Computed values

When Ru2GaGe [No. 123] is calculated with r2SCAN meta-GGA, the shear modulus is 79.6 GPa, the Young's modulus is 214 GPa, the Poisson ratio is 0.34, the density is 10.6 g/cm³, the hydrostatic bulk modulus is 227 GPa and the universal anisotropy index is 0.73.